According to PBEsol, cubic cadmium peroxide (space group Pa-3, no. 205) has a unit cell volume (Z = 4) of 150.1 Å³. At the r2SCAN level, Al4N3As (space group Cm) shows a unit cell volume (Z = 2) of 208.2 Å³. At the PBE level, NbNiSi (space group F-43m, no. 216) shows a unit cell volume of 182.2 Å³ and a number of formula units Z of 4. At the r2SCAN level, Pd2InSb (space group Pmn21) shows a unit cell volume (Z = 2) of 156.1 Å³. At the PET-OMat-S (machine-learned potential) level, TiCoAl (space group P3m1) shows a unit cell volume (Z = 1) of 42.56 Å³. According to PBEsol, LuAgPb (space group P63mc) has a unit cell volume of 138.5 Å³, a number of atoms in the cell of 6 and a volume per atom of 23.08 Å³. According to LDA, HfSi (space group P63/mmc) has a unit cell volume (Z = 2) of 90.96 Å³. According to optB88-vdW, Sc2Pt6B (space group Fm-3m) has a unit cell volume of 559.8 Å³, a number of formula units Z of 4 and a volume per atom of 15.55 Å³. At the PBEsol level, Mg5CdSe4S2 (space group Cm) shows a unit cell volume (24 atoms) of 605.5 Å³. At the r²SCAN+rVV10 level, CuGaSiTe2Se2 (space group C2) shows a unit cell volume of 361.8 Å³ and a number of atoms in the cell of 14. According to PET-OMAD-S (machine-learned potential), SnGeCSi5 (space group P222) has a unit cell volume of 150.5 Å³, a number of atoms in the cell of 8 and a volume per atom of 18.81 Å³. At the rev-vdW-DF2 level, LaZr3 (space group Pmm2) shows a unit cell volume of 102.9 Å³, a number of atoms in the cell of 4 and a volume per atom of 25.74 Å³.